Calculated properties

formula  symmetry  case  method  remark  result  lab value
Hf2Pd3Cu2  C2/m  -  DFT-r2SCAN  -  ρλ figure of merit along the worst transport axis 26.6 ×10⁻¹⁶ Ω m²  -
TiVAl6  P4/mmm  -  DFT-r2SCAN  -  11 component of the elastic stiffness tensor in Voigt notation 229 GPa; 12 component of the elastic stiffness tensor in Voigt notation 96.4 GPa; 13 component of the elastic stiffness tensor in Voigt notation 49.2 GPa; 33 component of the elastic stiffness tensor in Voigt notation 262 GPa; 44 component of the elastic stiffness tensor in Voigt notation 112 GPa; 66 component of the elastic stiffness tensor in Voigt notation 146 GPa  -
Ba2AlNpTe5  Cmc21  -  r2SCAN+rVV10  -  calculated band gap Eg 0.93 eV  -
Mg2PSb3  Cmc2_1  -  MACE-MPA-0 (machine-learned potential)  -  mean atomic volume 31.4 Å^3/atom  -
Mg14ZnAlO16  Pmmm  -  DFT-r2SCAN  -  unscreened free-carrier plasma energy ħω_p 1.55 eV; lowest unscreened intraband plasma energy over electric-field directions 0.24 eV; lowest plasmon energy 1.50 eV; interband threshold energy Eib 6.77 eV; width of the transparent window on the high-energy side of the plasmon 5.27 eV; percentage of solar radiation absorbed by an opaque slab 79 %  -
C2F6Hg2O6S2  P-1  under 3 GPa  rVV10  doubtful  average electron effective mass 5.52 m_e  -
BaGa3Al4  P4/mmm  -  PET-OMat-S (machine-learned potential)  -  lowest ω_opt(Γ) (< 0 if imaginary) 70.17 cm⁻¹  -
Sr2Pd3AuSn4  P-4m2  -  DFT-r2SCAN  -  dNN(Pd–Sn) 2.66 angstrom; dNN(Au–Sn) 2.72 angstrom; dNN(Sr–Sn) 3.54 angstrom  -
Fm-3m PbTe(111) on P63/mmc MoSe2(0001)  -  -  r2SCAN+rVV10 with HSE06 band edges  -  valence band offset Ev(PbTe) − Ev(MoSe2) 0.806 eV  -
KNpPuBr6  P-31c  -  r2SCAN+U  -  K 3p orbital occupancy per atom 6.0; DOS-weighted average of E − E_VBM over occupied K 3p states -15.54 eV; Np 6d orbital occupancy per atom 1.6; Np 5f orbital occupancy per atom 4.2; DOS-weighted average of E − E_VBM over occupied Np 5f states -2.43 eV; Pu 6d orbital occupancy per atom 1.3  -
a-Al27.7Ba8.9Sr7Ca3.3O37.7N15.4  -  -  r2SCAN with HSE06's shift  a learned potential made the glass  calculated optical band gap (Tauc) 3.781 eV; RI at 633 nm 1.884  -
LaTeF  P-6m2  -  DFT-r2SCAN  -  Pugh ratio (K/G) 1.90; speed of longitudinal sound waves 4.40 km s⁻¹; shear-wave speed cs 2.45 km s⁻¹; average sound velocity 2.72 km s⁻¹; ΘD 280 K; lower limit of lattice thermal conductivity 0.61 W/mK  -
Sr5B4TeO14  P4/mnc  -  DFT-r2SCAN  -  ν of the strongest IR band 1383 cm⁻¹; highest infrared intensity among the vibrational modes 5053 km/mol; ΣI_IR 17321 km/mol; maximum polar LO phonon wavenumber 1481 cm⁻¹  -
SiC  P-6m2  -2% uniaxial strain parallel to [0001]  GW (G0W0 from r2SCAN)  -  calculated band gap Eg 2.52 eV  unstrained SiC (phase not stated): band gap 2.99 eV (indirect)
Ti13In3  Amm2  -  DFT-r2SCAN  -  magnetization M 0.09 Bohr magnetons per atom  -
Sr2CoWO6  P-1  neutral O vacancy, under O-rich conditions, 2i site with fractional coordinates 0.29, 0.52, 0.29  r2SCAN+U  -  ΔEf 5.84 eV  -
CF3I  Cmce  under 1.5 GPa  DFT (LDA)  -  mean atomic volume 16.5 Å^3/atom  -
Mg2Cu3Ge2  C2/m  -  DFT-r2SCAN  -  enthalpy of formation -0.08 eV per atom  -
ScTeSe  Cmcm  -  r2SCAN+rVV10  -  CIELAB lightness L* 67; color coordinate a* -4; b* 3; C* (CIELAB color) 5  -
LiTlReCl6  P-31c  -  r2SCAN+rVV10  -  magnetization M 0.00 Bohr magnetons per atom  -
Ba2VO3H  Immm  -  PBEsol+DMFT  -  maximum PM-phase persistent d-shell moment 1.970 Bohr magnetons; largest instantaneous d-electron local moment 2.215 Bohr magnetons  -
La2YRh  Cmcm  -  DFT-r2SCAN  -  density of states at the Fermi level 0.98 per eV per atom  -
WSi  P2_13  +1.5% uniaxial strain parallel to [111]  DFT (LDA)  -  density of states within about 0.2 eV of the Fermi energy 0.556 states/eV per atom  -
BiO(NO3)  Pcca  Li interstitial  DFT-HSE06  -  transition level ε(1+/0) measured from the VBM 3.39 eV; transition level ε(1+/0) measured down from the CBM 0.71 eV  -
BaCuZn3  Pm-3m  -  MACE-MPA-0 (machine-learned potential)  -  bulk modulus B0 39 GPa  -
Cr4Ga  I4/m  -  DFT-r2SCAN  doubtful: two programs disagree under PBEsol  extinction coefficient κ (λ = 589 nm) 4.084  -
Bi3TaO7  P-1  positive charge carriers (holes)  r2SCAN with spin–orbit coupling  -  Seebeck coefficient at 600 K and a carrier concentration of 1e+18 cm⁻³ 689 μV/K; Seebeck coefficient at 600 K and a carrier concentration of 1e+19 cm⁻³ 492 μV/K; Seebeck coefficient at 600 K and a carrier concentration of 1e+20 cm⁻³ 298 μV/K; Seebeck coefficient at 600 K and a carrier concentration of 1e+21 cm⁻³ 119 μV/K  -
Ti2NbPd9  P4/mmm  neutral Nb vacancy, 48-atom supercell, referenced to the pure elements  SevenNet-0 (machine-learned potential)  -  ΔEf 1.55 eV  -
Tl2B12H12  Fm-3  -  r2SCAN shifted to the HSE06 gap  -  direct absorption onset at α = 10 μm⁻¹ 5.94 eV; absorption coefficient at 589 nm from direct transitions 0.00 per μm; ideal solar cell efficiency for a 0.5 μm thick absorber with direct absorption only 0.0 %  -
InOsO4  P21/c  -  DFT-r2SCAN  -  Os spin moment magnitude (with SOC) 1.14 Bohr magnetons  -
Sc4PtSnO  Cmcm  -  DFT-r2SCAN  -  average Sc Bader charge 1.56 e; average Pt Bader charge -2.68 e; average Sn Bader charge -2.06 e; average O Bader charge -1.51 e  -
V6CrSi  Amm2  -  DFT-r2SCAN  -  imaginary part of the dielectric constant due to interband transitions at 3 eV 24; imaginary part of the dielectric constant due to interband transitions at 5 eV 10  -